Computed values

r²SCAN predicts that Sc3BO6 [Pnma] has a self-trapping energy EST of a hole of 0.747 eV and a hole polaron level above the VBM of 1.93 eV.